Simulation summary

r²SCAN gives Ni₂Sn₂Sb (P2₁/m) a Ni 3d electron count per atom (filled states) of 9.0, an occupied Ni 3d band center relative to the Fermi level of -2.11 eV, a Sn 5s electron count per atom (filled states) of 1.6, an occupied Sn 5s band center relative to the Fermi level of -7.35 eV, a Sn 5p electron count per atom (filled states) of 2.6 and an occupied Sn 5p band center relative to the Fermi level of -3.76 eV.
r2SCAN+rVV10 gives C₂₀H₁₄N₂O₂ (P2₁/c) a C 2p electron count per atom (filled states) of 2.7, a mean energy of the filled carbon 2p states measured from the valence band edge of -5.51 eV, a H 1s electron count per atom (filled states) of 0.6, a mean energy of the filled hydrogen 1s states measured from the valence band edge of -6.66 eV, an O 2p electron count per atom (filled states) of 4.6 and a mean energy of the filled oxygen 2p states measured from the valence band edge of -5.76 eV.
r²SCAN predicts that GdFe₄B (P6/mmm) has a B 2p electron count per atom (filled states) of 2.7 and an occupied B 2p band center relative to the Fermi level of -3.82 eV.
r2SCAN+U+rVV10 gives Al₂VCl₈ (C2/c) an Al 3p electron count per atom (filled states) of 1.5, a V 3d electron count per atom (filled states) of 3.6, a mean energy of the filled vanadium 3d states measured from the valence band edge of -0.77 eV, a Cl 3p electron count per atom (filled states) of 5.4 and a mean energy of the filled chlorine 3p states measured from the valence band edge of -3.35 eV.
r²SCAN predicts that CeCd (P4/mmm) has a Ce 5d electron count per atom (filled states) of 2.6, an occupied Ce 5d band center relative to the Fermi level of -1.46 eV, a Ce 4f electron count per atom (filled states) of 1.2, an occupied Ce 4f band center relative to the Fermi level of -0.50 eV, a Cd 4d electron count per atom (filled states) of 9.9 and an occupied Cd 4d band center relative to the Fermi level of -8.92 eV.
r²SCAN gives BaZnOS (barium zinc oxysulfide) (P3m1) a Ba 5p electron count per atom (filled states) of 5.8, a mean energy of the filled barium 5p states measured from the valence band edge of -10.77 eV, a Zn 3d electron count per atom (filled states) of 10, a mean energy of the filled zinc 3d states measured from the valence band edge of -5.49 eV, an O 2p electron count per atom (filled states) of 5.4 and a mean energy of the filled oxygen 2p states measured from the valence band edge of -1.30 eV.
r²SCAN predicts that CaEu₂ReO₆ (P2₁/c) has a Eu 5d electron count per atom (filled states) of 1.0, an occupied Eu 5d band center relative to the Fermi level of -4.88 eV, a Eu 4f electron count per atom (filled states) of 6.6, an occupied Eu 4f band center relative to the Fermi level of -0.50 eV, a Re 5d electron count per atom (filled states) of 4.2 and an occupied Re 5d band center relative to the Fermi level of -5.29 eV.
r2SCAN+rVV10 gives TbSb2 (Cmce) a Tb 5d electron count per atom (filled states) of 2.2, an occupied Tb 5d band center relative to the Fermi level of -2.49 eV, a Sb 5s electron count per atom (filled states) of 1.6, an occupied Sb 5s band center relative to the Fermi level of -9.20 eV, a Sb 5p electron count per atom (filled states) of 3.5 and an occupied Sb 5p band center relative to the Fermi level of -2.61 eV.
r²SCAN predicts that CoIr₂Te₆ (C2/m) has a Te 5p electron count per atom (filled states) of 4.1 and an occupied Te 5p band center relative to the Fermi level of -3.92 eV.
r2SCAN+rVV10 predicts that C₁₁H₁₈Cl₂N₄OPdS (P1̄) has a Cl 3p electron count per atom (filled states) of 5.6 and a mean energy of the filled chlorine 3p states measured from the valence band edge of -1.63 eV.
r2SCAN+rVV10 gives Mg₈PbBi₆ (R3̄) a Pb 6s electron count per atom (filled states) of 1.9, a mean energy of the filled lead 6s states measured from the valence band edge of -8.00 eV, a Pb 6p electron count per atom (filled states) of 2.0, a Bi 6s electron count per atom (filled states) of 1.8, a mean energy of the filled bismuth 6s states measured from the valence band edge of -10.83 eV and a Bi 6p electron count per atom (filled states) of 4.7.
r2SCAN+rVV10 gives Nb₂VSe₆ (P1̄) a Nb 4d electron count per atom (filled states) of 4.0, a V 3d electron count per atom (filled states) of 3.8, an occupied V 3d band center relative to the Fermi level of -1.67 eV, a Se 4p electron count per atom (filled states) of 4.4 and an occupied Se 4p band center relative to the Fermi level of -3.11 eV.
r2SCAN+U predicts that Cu₂MnCl₆ (P2₁/c) has a Cu 3d electron count per atom (filled states) of 9.4, a mean energy of the filled copper 3d states measured from the valence band edge of -4.06 eV, a Mn 3d electron count per atom (filled states) of 5.2, a mean energy of the filled manganese 3d states measured from the valence band edge of -3.02 eV, a Cl 3p electron count per atom (filled states) of 5.5 and a mean energy of the filled chlorine 3p states measured from the valence band edge of -2.75 eV.
r²SCAN predicts that TiMnRuGa (F-43m) has a Ti 3d electron count per atom (filled states) of 2.9, an occupied Ti 3d band center relative to the Fermi level of -2.28 eV, a Mn 3d electron count per atom (filled states) of 5.7, an occupied Mn 3d band center relative to the Fermi level of -3.08 eV, a Ru 4d electron count per atom (filled states) of 7.5 and an occupied Ru 4d band center relative to the Fermi level of -2.74 eV.
r²SCAN gives La₂Fe₃Sn₅ (C2/m) a La 5d electron count per atom (filled states) of 2.3, an occupied La 5d band center relative to the Fermi level of -2.42 eV, a La 4f electron count per atom (filled states) of 0.2, an occupied La 4f band center relative to the Fermi level of -1.46 eV, a Fe 3d electron count per atom (filled states) of 6.8 and an occupied Fe 3d band center relative to the Fermi level of -2.51 eV.
r²SCAN gives Sc3Ag4Si4 (Immm) a Sc 3d electron count per atom (filled states) of 1.9, an occupied Sc 3d band center relative to the Fermi level of -1.97 eV, an Ag 4d electron count per atom (filled states) of 9.7, an occupied Ag 4d band center relative to the Fermi level of -5.89 eV, a Si 3p electron count per atom (filled states) of 3.4 and an occupied Si 3p band center relative to the Fermi level of -3.24 eV.